Simulation summary

tetragonal SnHfBa2O6 (space group P4/mmm)
functional: DFT (r2SCAN)
magnetic moment per formula unit: 0.00 μB

orthorhombic SnCs2Sb2 (space group Ibam)
functional: r2SCAN+rVV10
total magnetic moment per formula unit: 0.00 μB

orthorhombic TmHO (space group Pnma)
functional: rev-vdW-DF2
remark: 4f moments left out
magnetic moment: 0.00 μB/formula unit

Zr2VCu3 (space group R-3m)
functional: DFT (r2SCAN)
remark: another spin order may be lower
net moment per formula unit: 1.07 μB

tetragonal PuRbSe4 (space group P4/nbm)
functional: r2SCAN+rVV10
net moment per formula unit: 0.00 μB

monoclinic Ti12Zr4PtPb15O48 (space group Cm)
functional: r2SCANh
total magnetic moment per formula unit: 0.00 μB

K3InBr2Cl2 (space group Cmmm)
functional: r2SCAN+rVV10
magnetic moment: 0.00 μB/formula unit

trigonal PdPtFe (space group P3m1)
functional: DFT-PBEsol
remark: not the ground state
net magnetic moment: 3.66 μB/formula unit

Rb2GdScO4 (space group P2/m)
functional: hybrid DFT (HSE06)
magnetic moment: 0.00 μB per formula unit

HfZrVS6 (space group R3)
functional: PBEsol+SOC
remark: another spin order may be lower
magnetic moment per formula unit: 1.00 μB

tetragonal Fe3B2 (space group P4/mbm)
functional: DFT (r2SCAN)
total magnetic moment per formula unit: 7.2 μB

monoclinic SnZnNa2O4 (space group Pc)
functional: r2SCAN+rVV10
magnetic moment: 0.00 μB/formula unit

tetragonal NiCaGeH (space group P4/nmm)
functional: DFT-PBE
total spin moment: 0.00 μB per formula unit

cubic LuLiK2F6 (space group Fm-3m)
functional: DFT (r2SCAN)
magnetic moment: 0.00 μB/formula unit

monoclinic Ni2Pt5Co2Pd (space group P2/m)
functional: DFT (r2SCAN)
remark: another spin order may be lower
magnetic moment per formula unit: 7.98 μB

orthorhombic Ir3Mn3Mo3Si2Ge (space group Imm2)
functional: vdW-DF-C09
remark: another spin order may be lower
total spin moment per formula unit: 6.56 μB